r2SCAN predicts that La3Au2In (No. 123) has an E_hull of 50 meV per atom, an E_coh per atom of 4.28 eV per atom, a DOS at the Fermi level of 0.78 per eV per atom, a bare Sommerfeld coefficient of 10.98 mJ/(mol K²), a ρ of 9.10 g/cm3 and a SOC-corrected formation energy of -0.783 eV per atom.
r2SCAN gives Sc2RhAu (P4/mmm) an E_hull of 27 meV per atom, an E_coh per atom of 5.17 eV per atom, a DOS at the Fermi level of 0.58 per eV per atom, a bare Sommerfeld coefficient of 5.52 mJ/(mol K²), a ρ of 9.00 g/cm3 and a SOC-corrected formation energy of -0.956 eV per atom.